First-principles data

Task: estimate the r2SCAN+SOC result for TiMo3 in Cmmm, no. 65.
Answer: heat of formation -0.06 eV/atom

Task: estimate the r2SCAN+rVV10 result for the Ba4Sn2Bi5 (100) surface in P2/m, no. 10.
Answer: vacuum work function 3.90 eV

Q: What does r2SCAN+SOC give for NiPd4Pt in C2/m, no. 12?
A: The MAE/V is 2.14 MJ/m³, the magnetic anisotropy energy (MAE) is 1.2 meV per magnetic atom, the anisotropy field is 15 T, the κ (magnetic hardness) is 4.59, the upper bound on (BH)_max is 25 kJ/m³ and the total spin magnetisation (μ₀M_spin) is 0.36 T.

Q: What does r²SCAN give for Na7LiTe4 in P-43m?
A: The heat of formation is -1.13 eV/atom.

Task: estimate the HSE06+SOC result for n-type carriers in Ba(OH)2·3H2O in Pnma, no. 62.
Answer: peak τ-scaled power factor σS²/τ at 300 K 2.8 ×10¹⁰ W/(m K² s), peak τ-scaled power factor σS²/τ at 600 K 7.9 ×10¹⁰ W/(m K² s) and peak τ-scaled power factor σS²/τ at 900 K 15 ×10¹⁰ W/(m K² s)

Q: What does r²SCAN give for dilute Zr replacing Ti in Ti6C2O in P4_2/mnm, no. 136 (remark: with a chemical potential of -0.11 eV for the replaced atom)?
A: The solution energy E_sol (elemental solute reference) is 0.35 eV.

Task: estimate the GGA-PBEsol result for Ge2ZrSnO6 in Pm, no. 6.
Answer: theoretical Eg^dir 2.794 eV

Q: What does vdW-DF-cx give for Zr2V3Ir in R-3m, no. 166?
A: The heat of formation is -0.45 eV/atom.

Q: What does r²SCAN give for Ti5NbIn4 in P4/mmm, no. 123?
A: The abs. cross section per particle volume (small sphere in water, 400–700 nm) is 14 μm²/μm³ and the abs. cross section per particle volume (small sphere in water, 700–1350 nm) is 4.3 μm²/μm³.

Q: What does r²SCAN give for europium hexaboride (EuB6) in Pm-3m, no. 221?
A: The abs. cross section per particle volume (small sphere in water, 400–700 nm) is 5.7 μm²/μm³ and the abs. cross section per particle volume (small sphere in water, 700–1350 nm) is 10 μm²/μm³.

Q: What does DD-RSH-CAM give for SbI3Br2Cl6 in P-1, no. 2?
A: The theoretical band gap Eg is 3.07 eV.

Task: estimate the r2SCAN+rVV10 result for R-3c Ga2O3(0001) on Fm-3m Cu(111) (remark: this method missed its lab check).
Answer: ion-clamped dielectric constant of the film perpendicular to its plane 3.95